Calculated properties

crystal & space group & method & remark & result \\
\hline
ScTiAl6 & Fm-3m & TM & - & cell volume 514.3 Å³; number of atoms in the cell 32 \\
MnSn & P2₁3 & r2SCAN & - & cell volume 155.8 Å³; number of atoms in the cell 8 \\
GdFeON & Pca2₁ & r2SCAN & - & cell volume 234.4 Å³; number of formula units Z 4 \\
ScGaAl₂O₆ & P1 & MACE-MPA-0 (machine-learned potential) & - & cell volume 109.9 Å³; number of atoms in the cell 10; volume per atom 10.99 Å³ \\
In₂GaAs₃ & I-4m2 & LDA & - & cell volume 307.5 Å³; number of formula units Z 2; volume per atom 25.62 Å³ \\
LiHSO₄ & P2₁/c & r²SCAN+rVV10 & - & cell volume 303.5 Å³; number of atoms in the cell 28 \\
CaTi₂In₄ & I4/mmm & HSE03 & - & cell volume (Z = 2) 311.0 Å³ \\
MoRh₄ & I4/mmm & PET-OMat-S (machine-learned potential) & - & cell volume (10 atoms) 143.6 Å³ \\
CdSnSTe & P4/mmm & PET-OMat-S (machine-learned potential) & - & cell volume 109.0 Å³; number of formula units Z 1; volume per atom 27.24 Å³ \\
15R-ZnS & R3m & r2SCAN & - & cell volume (hexagonal axes, 30 atoms) 587.4 Å³ \\
CoAl₂ & P4/mmm & r2SCAN & - & cell volume 43.89 Å³; number of atoms in the cell 3 \\
Sc₂B₂AlN₅ & R3m & r2SCAN & - & cell volume (hexagonal axes, 30 atoms) 250.4 Å³; volume per atom 8.348 Å³ \\
BaSi₃In & Fmm2 & PBEsol & - & cell volume (Z = 4) 448.5 Å³ \\
Zr₂VMn & R-3m & HSE06 & doubtful: the cells may be in different spin or electronic states, so their differences needn't come from the stated change & cell volume (hexagonal axes) 239.3 Å³; number of formula units Z 3 \\
InGa3Sb4 & P-43m & r2SCAN & - & cell volume (8 atoms) 243.1 Å³ \\
Bi4Te2O9Br2 & P4mm & r²SCAN+rVV10 & - & cell volume (Z = 1) 282.4 Å³ \\